{"formula": "IrCoLaO6", "sg": "#149", "xc": "r2SCAN+U and HSE06", "highest thickness-shear piezoelectric coupling K² [%]": 1.2, "largest effective transverse piezoelectric coefficient of a clamped film [C/m2]": 0.57, "maximum harvesting FOM (e31,f)²/(ε_0ε_r) [GPa]": 2.0}
{"formula": "PtZrGe", "sg": "#216", "xc": "DFT-r2SCAN", "highest thickness-shear piezoelectric coupling K² [%]": 1.3, "largest effective transverse piezoelectric coefficient of a clamped film [C/m2]": 0.46, "maximum harvesting FOM (e31,f)²/(ε_0ε_r) [GPa]": 1.2}
{"formula": "Cu3PSe3S", "sg": "#8", "xc": "DFT-r2SCAN", "highest thickness-shear piezoelectric coupling K² [%]": 0.2, "largest effective transverse piezoelectric coefficient of a clamped film [C/m2]": 0.10, "maximum harvesting FOM (e31,f)²/(ε_0ε_r) [GPa]": 0.1}
{"formula": "AlScMgO4", "sg": "#160", "xc": "DFT-r2SCAN", "highest thickness-shear piezoelectric coupling K² [%]": 3.5, "largest effective transverse piezoelectric coefficient of a clamped film [C/m2]": 0.62, "maximum harvesting FOM (e31,f)²/(ε_0ε_r) [GPa]": 3.8}
{"formula": "chalcopyrite AgInS2", "sg": "I-42d", "xc": "DFT-r2SCAN", "highest thickness-shear piezoelectric coupling K² [%]": 6.5, "largest effective transverse piezoelectric coefficient of a clamped film [C/m2]": 0.40, "maximum harvesting FOM (e31,f)²/(ε_0ε_r) [GPa]": 1.8}
{"formula": "BaSr2Y6O12", "sg": "P-6", "xc": "DFT-r2SCAN", "highest thickness-shear piezoelectric coupling K² [%]": 0.4, "largest effective transverse piezoelectric coefficient of a clamped film [C/m2]": 0.31, "maximum harvesting FOM (e31,f)²/(ε_0ε_r) [GPa]": 0.45}
{"formula": "orthorhombic magnesium silicon nitride", "xc": "DFT-r2SCAN", "highest thickness-shear piezoelectric coupling K² [%]": 8.9, "largest effective transverse piezoelectric coefficient of a clamped film [C/m2]": 1.29, "maximum harvesting FOM (e31,f)²/(ε_0ε_r) [GPa]": 18.6}
{"formula": "ZnCu2GeSe2S2", "sg": "#42", "xc": "DFT-r2SCAN", "highest thickness-shear piezoelectric coupling K² [%]": 0.1, "largest effective transverse piezoelectric coefficient of a clamped film [C/m2]": 0.02, "maximum harvesting FOM (e31,f)²/(ε_0ε_r) [GPa]": 0}
{"formula": "Mo2BiAgO8", "sg": "#82", "xc": "DFT-r2SCAN", "highest thickness-shear piezoelectric coupling K² [%]": 4.4, "largest effective transverse piezoelectric coefficient of a clamped film [C/m2]": 1.99, "maximum harvesting FOM (e31,f)²/(ε_0ε_r) [GPa]": 5.6}
{"formula": "LaHfO2N", "sg": "I212121", "xc": "DFT-r2SCAN", "highest thickness-shear piezoelectric coupling K² [%]": 0.9, "largest effective transverse piezoelectric coefficient of a clamped film [C/m2]": 0.91, "maximum harvesting FOM (e31,f)²/(ε_0ε_r) [GPa]": 2.3}